First-principles data

Calculations on Cs2GeF2BrCl3 in Fmm2 with PET-MAD-S 1.6 (machine-learned potential) yield a cell volume of 1053 Å³ and a number of formula units Z of 4.